{"formula": "Sc-Zr-In compound Sc₄ZrIn₂", "sg": "P-1, triclinic", "xc": "DFT (r2SCAN)", "3d orbital population per Sc atom (occupied states)": 1.8, "occupied Sc 3d band center relative to the Fermi level [eV]": -1.09, "4d orbital population per Zr atom (occupied states)": 3.2, "occupied Zr 4d band center relative to the Fermi level [eV]": -1.16, "5s orbital population per In atom (occupied states)": 1.2, "occupied In 5s band center relative to the Fermi level [eV]": -5.85}
{"formula": "hcp Tl(10-11) grown on cubic ZrN(100)", "xc": "r2SCAN+rVV10", "work of separation W_sep [J/m2]": 1.13, "shortest nearest-neighbor distance across the interface [Å]": 3.06, "junction contact potential [eV]": 1.52}
{"formula": "CrSeAt", "sg": "Pmmn, orthorhombic", "xc": "r2SCAN+rVV10 fit to orders, Monte Carlo", "Curie point from a fit to magnetic orderings [K]": 206}
{"formula": "rubidium gold selenide RbAuSe₃", "sg": "C2/c, monoclinic", "xc": "r2SCAN+rVV10", "theoretical direct band gap [eV]": 1.51, "theoretical electronic band gap E_g with SOC included [eV]": 1.30}
{"formula": "Hf-Pd-Pt compound HfPd₄Pt₃", "sg": "Immm, orthorhombic", "xc": "DFT (r2SCAN)", "imaginary part of the interband dielectric function at 3 eV": 14, "imaginary part of the interband dielectric function at 5 eV": 8.2}
{"formula": "strontium zinc antimonide Sr₂Zn₂Sb₃", "sg": "C2/m, monoclinic", "case": "Zn 2p3/2 core-level photoemission", "xc": "hybrid DFT (HSE06)", "binding energy with respect to the top of the valence band [eV]": 1019.43}
{"formula": "calcium rhodium oxide Ca₂Rh₂O₇", "sg": "Fd-3m, cubic", "xc": "hybrid DFT (HSE06)", "max. abs. magnetic moment per Rh atom (within atomic spheres) [μ_B]": 0.86, "max. abs. magnetic moment per O atom (within atomic spheres) [μ_B]": 0.26}
{"formula": "CaAg3Ga2", "sg": "P6/mmm", "xc": "DFT (r2SCAN)", "partial DOS of Ca 3d states at E_F per eV and Ca atom": 0.49, "partial DOS of Ag 4d states at E_F per eV and Ag atom": 0.057, "partial DOS of Ga 4s states at E_F per eV and Ga atom": 0.090, "partial DOS of Ga 4p states at E_F per eV and Ga atom": 0.44}
{"formula": "LaIr3Si2", "sg": "P6/mmm", "xc": "DFT (r2SCAN)", "zz component of the La electric-field-gradient tensor in its principal axis system [×10²¹ V/m²]": 10.7, "EFG asymmetry (La)": 0.00, "La NQCC (absolute value) [MHz]": 53.4, "highest La NQR frequency [MHz]": 11.5, "zz component of the Si electric-field-gradient tensor in its principal axis system [×10²¹ V/m²]": -2.92, "EFG asymmetry (Si)": 0.00}
{"formula": "thulium platinum silicide TmPtSi", "sg": "Pnma, orthorhombic", "case": "(101) surface plane, top layer Tm₂PtSi, then Pt", "xc": "DFT (r2SCAN)", "work function Φ [eV]": 3.20}
{"formula": "V2PdLi", "sg": "P4/mmm", "xc": "DFT (LDA)", "heat of formation [eV/atom]": 0.06}
{"formula": "FeV(PO₄)₂F₂", "sg": "P-1, triclinic", "case": "at T = 600 K", "xc": "r2SCAN+U", "50% thermal conductivity accumulation frequency at 100 nm grain size [cm-1]": 88, "90% thermal conductivity accumulation frequency at 100 nm grain size [cm-1]": 459}
{"formula": "Rb2Cu2HfS4", "sg": "C222", "case": "+1.5% uniaxial strain along [001]", "xc": "hybrid DFT (HSE06)", "maximum first-shell bond length around hafnium [Å]": 2.380, "average strain perpendicular to the loading direction [%]": -0.301}
{"formula": "Ca-La-Ga compound CaLaGa", "sg": "P6₃/mmc, hexagonal", "xc": "DFT (r2SCAN)", "resistivity–mean free path product along the worst axis [×10⁻¹⁶ Ω m²]": 342}
{"formula": "Ga₅As₃Te₃", "sg": "Cm, monoclinic", "xc": "hybrid DFT (HSE06)", "theoretical direct band gap [eV]": 0.94}
{"formula": "LaBi", "sg": "Fm-3m", "xc": "r2SCAN+rVV10", "partial DOS of La 5d states at E_F per eV and La atom": 0.070, "partial DOS of La 4f states at E_F per eV and La atom": 0.020, "partial DOS of Bi 6s states at E_F per eV and Bi atom": 0.00, "partial DOS of Bi 6p states at E_F per eV and Bi atom": 0.063}
{"formula": "La-Lu-Ni-Cu compound LaLuNiCu", "sg": "Amm2, orthorhombic", "xc": "DFT-PBEsol", "lowest Γ-point phonon frequency excluding acoustic modes (imaginary reported as negative) [cm-1]": 88.44, "electron-phonon coupling constant λ": 0.586, "electron mean free path at 300 K [nm]": 3.452}
{"formula": "Mg-Cr-Pd compound MgCr₂Pd₉", "sg": "P4/mmm, tetragonal", "xc": "DFT (r2SCAN)", "3d orbital population per Cr atom (occupied states)": 4.8, "occupied Cr 3d band center relative to the Fermi level [eV]": -1.81, "4d orbital population per Pd atom (occupied states)": 9.4, "occupied Pd 4d band center relative to the Fermi level [eV]": -2.72}
{"formula": "La₄NSeS₂", "sg": "P2/m, monoclinic", "xc": "DFT (r2SCAN)", "zz component of the N electric-field-gradient tensor in its principal axis system [×10²¹ V/m²]": -0.32, "EFG asymmetry (N)": 0.72, "N NQCC (absolute value) [MHz]": 0.157, "highest N NQR frequency [MHz]": 0.146, "zz component of the Se electric-field-gradient tensor in its principal axis system [×10²¹ V/m²]": -1.08, "EFG asymmetry (Se)": 0.71}
{"formula": "tin disulfide", "sg": "Fd-3m, cubic", "case": "Sn-on-S antisite (Sn_S)", "xc": "r2SCAN with HSE06 band edges", "remark": "further charges may be stable", "(4+/2+) level relative to the valence band maximum [eV]": 1.27, "(4+/2+) level's depth below the conduction band minimum [eV]": 0.80, "(2+/0) level relative to the valence band maximum [eV]": 1.72, "(2+/0) level's depth below the conduction band minimum [eV]": 0.35, "(0/2-) level relative to the valence band maximum [eV]": 2.06, "(0/2-) level's depth below the conduction band minimum [eV]": 0.01}
{"formula": "Rb₂MgI₂Cl₂", "sg": "I4/mmm, tetragonal", "xc": "r2SCAN+D3(BJ)-ATM", "average electron effective mass [m_0]": 0.39}
{"formula": "yttrium americium vanadium oxide YAmV₂O₈", "sg": "I-4m2, tetragonal", "xc": "DFT (r2SCAN)", "convex hull distance ΔE_hull [meV/atom]": 4, "cohesive energy (E_coh) [eV/atom]": 6.35, "crystallographic density D_x [g cm⁻³]": 5.65, "SOC-corrected formation energy [eV/atom]": -3.163}
{"formula": "Ni-Au-Sn compound Ni₂AuSn₄", "sg": "R-3m, rhombohedral", "xc": "DFT (r2SCAN)", "vibrational free energy F_vib at T = 50 K [meV/atom]": 23, "vibrational free energy F_vib at T = 100 K [meV/atom]": 18, "vibrational free energy F_vib at T = 200 K [meV/atom]": -6, "vibrational free energy F_vib at T = 298 K [meV/atom]": -42, "vibrational free energy F_vib at T = 600 K [meV/atom]": -195, "vibrational free energy F_vib at T = 1000 K [meV/atom]": -458}
{"formula": "TaN-ended ε-Fe2N-type Ta₂N(11−21) with a Re(0001) overlayer", "xc": "r2SCAN+rVV10", "work of separation W_sep [J/m2]": 4.71, "metal–substrate work of adhesion W_a (not exceeding 2σ_metal) [J/m2]": 4.71, "Young's contact angle [°]": 62.1, "interfacial spacing d [Å]": 2.22}